compound	space group	method	remark	net moment per formula unit [μB]
Co5NiGa6	Cmmm	r²SCAN	-	0.01
rhombohedral Mg3Ca3Ge2S8	R3m	HSE06	-	0.00
tetragonal BeGeAs2	I-42d	r²SCAN	-	0.00
orthorhombic SnHfAl2Cu2O8	Imm2	GGA-PBEsol	-	0.40
orthorhombic MnK5O4	Pmn21	r²SCAN	another spin order may be lower	4.0
triclinic HgLiCO3	P-1	HSE06	-	0.00
monoclinic InZn5Co6	P2/m	r²SCAN	the magnetic order is undecided	8.88
cubic MoCo	Pm-3m	GGA-PBEsol	another spin order may be lower	2.00
NaBaSn2	Amm2	r²SCAN+rVV10	-	0.00
trigonal RbK2GdAs2O8	P-3m1	r²SCAN	-	7.0
FeSiB	C2/m	r²SCAN	-	0.00
cubic RuNiY2	Fm-3m	r²SCAN	-	0.37
Ba6Mn5O16	Cmce	r²SCAN+rVV10	-	0.00
rhombohedral ReMn2LiO6	R3	r²SCAN	-	0.00
MnGa4	Im-3m	r²SCAN+D3	in its own antiferromagnetic order	0.00
monoclinic ZnLaO2	P21/c	r²SCAN	-	0.00
Zr8Ta3SbO26	P1	r²SCAN	-	0.00
hexagonal V6YGe6	P6/mmm	r²SCAN	-	0.00
monoclinic Co3MgO6	C2	r²SCAN+U	-	0.00
orthorhombic Ru3Ba4O10	Cmce	vdW-DF-cx	in its own antiferromagnetic order	0.00
cubic SnCo8Fe7	Pm-3m	r²SCAN	-	35.13
Ruddlesden-Popper SnBa2O4	I4/mmm	r²SCAN0	-	0.00
trigonal HfMnBr6	P-31c	r²SCAN+U+rVV10	-	0.00
Ti4O7	P-1	optB86b-vdW	-	0.78
hexagonal ReMoS2Se2	P-6m2	r²SCAN	another spin order may be lower	0.71
HfTi2CrC4	C2/m	GGA-PBEsol	another spin order may be lower	1.1
orthorhombic CuCs2Cl4	Pnma	r²SCAN+U+rVV10	-	0.50
trigonal SnCr5La3O14	P321	r²SCAN	another spin order may be lower	15.00
monoclinic Cr2ZrH	C2/m	GGA-PBE	-	0.00
orthorhombic InMg2BiN4	Pmn21	HSE06	-	0.00
monoclinic Co2As2O5	C2	r²SCAN+U	-	0.00
monoclinic ReSnSe4	P2/m	r²SCAN	doubtful; another spin order may be lower	1.36